Computed values

monolayer In2Se3-oct stacked on monolayer SnS2 by HSE06 with r2SCAN's spin-orbit shift => calculated Eg(bottom layer) 2.46 eV, calculated Eg(top layer) 1.50 eV
monolayer GaGeTe stacked on monolayer phosphorene by HSE06 with r2SCAN's spin-orbit shift => calculated Eg(bottom layer) 1.554 eV, calculated Eg(top layer) 1.585 eV